DFT results

PBEsol+DMFT gives SrPd2SnP (space group I4mm) an electronic heat capacity coefficient γ of 4.015 mJ/(mol K²).

PBEsol+DMFT predicts that Ta2MoCO2 (space group Pm) has an electronic heat capacity coefficient γ of 9.090 mJ/(mol K²).